Simulation summary

[r2SCAN] orthorhombic Ba2Rh2Zn (space group Immm, orthorhombic): volume of the conventional unit cell = 246.4 Å³, number of formula units Z = 2, volume per atom = 24.64 Å³
[LDA] tetragonal ScZn2 (space group I4/mmm, tetragonal): volume of the conventional unit cell = 91.58 Å³, number of atoms in the cell = 6